Simulation summary

With r2SCAN+D3(BJ), we obtain for niobium ditelluride (space group R3m, rhombohedral) a unit-cell volume (hexagonal axes, Z = 3) of 241.9 Å³.

Calculations on Ti<sub>5</sub>GeSi<sub>2</sub> (space group Cmcm, orthorhombic) with r2SCAN meta-GGA yield a unit-cell volume of 497.9 Å³, a number of atoms in the cell of 32 and a volume per atom of 15.56 Å³.

Calculations on intermetallic Sr<sub>2</sub>Au<sub>3</sub>In<sub>6</sub> (space group P-62m, hexagonal) with r2SCAN meta-GGA yield a unit-cell volume of 285.7 Å³, a number of formula units Z of 1 and a volume per atom of 25.97 Å³.

With DFT (PBE), we obtain for Sc<sub>2</sub>LaAlO<sub>6</sub> (scandium lanthanum aluminum oxide) (space group R3, rhombohedral) a unit-cell volume (hexagonal axes) of 367.2 Å³, a number of formula units Z of 3 and a volume per atom of 12.24 Å³.

With r2SCAN meta-GGA, we obtain for calcium arsenide (space group P-3m1, trigonal) (remark: doubtful: it relaxed to a cell whose proportions differ from the given one's by over 8%) a unit-cell volume of 142.5 Å³ and a number of atoms in the cell of 5.

Calculations on AlB2-type zirconium diboride (space group P6/mmm, hexagonal) with r2SCAN meta-GGA yield a unit-cell volume (Z = 1) of 30.84 Å³.

With r2SCAN+D3(BJ), we obtain for I2Br (space group C2) a unit-cell volume (12 atoms) of 487.1 Å³.

Calculations on CaPtO<sub>3</sub> (calcium platinum oxide) (space group P6<sub>3</sub>22, hexagonal) with r2SCAN+D3(BJ) yield a unit-cell volume (Z = 2) of 135.7 Å³.

Calculations on intermetallic TaW<sub>3</sub> (space group Cmcm, orthorhombic) with r2SCAN meta-GGA yield a unit-cell volume (16 atoms) of 261.4 Å³.

Calculations on Na<sub>2</sub>LiBa<sub>4</sub>AgTe<sub>4</sub>F<sub>4</sub> (space group P-4m2, tetragonal) with r2SCAN+rVV10 yield a unit-cell volume (Z = 1) of 411.0 Å³ and a volume per atom of 25.69 Å³.

Calculations on HfZrC2 (space group P4/mmm) with r2SCAN meta-GGA yield a unit-cell volume of 51.12 Å³ and a number of atoms in the cell of 4.

Calculations on chromium tetraboride (space group Immm, orthorhombic) with MS-PBEl yield a unit-cell volume of 74.19 Å³ and a number of atoms in the cell of 10.

Calculations on monoclinic lead phosphate (space group C2/c, monoclinic) with r2SCANh yield a unit-cell volume (52 atoms) of 742.6 Å³ and a volume per atom of 14.28 Å³.

Calculations on Fe3CoPdNi (space group Amm2) with EAM (force field) yield a unit-cell volume (Z = 2) of 145.5 Å³ and a volume per atom of 12.12 Å³.

Calculations on ZrTe5 (space group Cmcm) with MACE-MPA-0+D3(BJ) (machine-learned potential) yield a unit-cell volume (Z = 4) of 786.2 Å³.

Calculations on YMo<sub>2</sub>Ge<sub>2</sub>C (space group P4/mmm, tetragonal) with r2SCAN meta-GGA yield a unit-cell volume of 97.44 Å³ and a number of atoms in the cell of 6.

With DFT-LDA, we obtain for intermetallic NbIrPb (space group F-43m, cubic) a unit-cell volume of 238.3 Å³, a number of atoms in the cell of 12 and a volume per atom of 19.86 Å³.

With Stillinger-Weber (force field), we obtain for Cd<sub>3</sub>Se<sub>2</sub>Te (space group P3m1, trigonal) a unit-cell volume of 356.2 Å³, a number of atoms in the cell of 12 and a volume per atom of 29.68 Å³.

With r2SCAN meta-GGA, we obtain for Ti<sub>3</sub>Ni<sub>4</sub>Ge<sub>2</sub>Sn<sub>2</sub> (space group Immm, orthorhombic) a unit-cell volume (Z = 2) of 335.6 Å³ and a volume per atom of 15.26 Å³.

Calculations on Mg3Se2S (space group P-3m1) with HSEsol yield a unit-cell volume of 114.4 Å³ and a number of atoms in the cell of 6.

Calculations on intermetallic Sc<sub>3</sub>Pd<sub>4</sub>Zn<sub>2</sub> (space group C2/m, monoclinic) with HISS+SOC yield a unit-cell volume of 305.5 Å³ and a number of formula units Z of 2.

With optB86b-vdW, we obtain for ZnSnGePAs (space group P1, triclinic) a unit-cell volume (5 atoms) of 111.4 Å³.

With r2SCAN meta-GGA, we obtain for ZnGeSb (space group P-3m1) a unit-cell volume of 161.0 Å³ and a number of formula units Z of 2.

With PBE+D3(BJ), we obtain for TaReS<sub>3</sub>Te (space group P3m1, trigonal) a unit-cell volume (6 atoms) of 113.3 Å³ and a volume per atom of 18.88 Å³.

Calculations on intermetallic HfTi<sub>3</sub>Zn<sub>4</sub> (space group I4/mmm, tetragonal) with DFT-LDA yield a unit-cell volume of 239.8 Å³, a number of formula units Z of 2 and a volume per atom of 14.99 Å³.

With r2SCAN meta-GGA, we obtain for Y3SiC (space group Pm-3m) a unit-cell volume (Z = 1) of 110.3 Å³ and a volume per atom of 22.05 Å³.

Calculations on SiGeC2 (space group Pmn21) with N12 yield a unit-cell volume of 90.60 Å³, a number of formula units Z of 2 and a volume per atom of 11.32 Å³.

Calculations on uranium palladium germanide (UPd2Ge2) (space group I4/mmm, no. 139) with r2SCAN meta-GGA yield a unit-cell volume of 185.1 Å³ and a number of atoms in the cell of 10.

Calculations on CaCrSiO<sub>4</sub> (space group F222, orthorhombic) with r2SCAN+rVV10 yield a unit-cell volume (Z = 8) of 655.8 Å³.

Calculations on cubic HfO2 (space group Fm-3m) with r2SCAN meta-GGA yield a unit-cell volume (Z = 4) of 127.4 Å³ and a volume per atom of 10.62 Å³.

Calculations on YSc2InN4 (space group I4/mmm) with DFT (PBEsol) yield a unit-cell volume (16 atoms) of 198.4 Å³.

With DFT-LDA, we obtain for CaCl2 (space group R-3m) a unit-cell volume (hexagonal axes, 9 atoms) of 226.1 Å³ and a volume per atom of 25.12 Å³.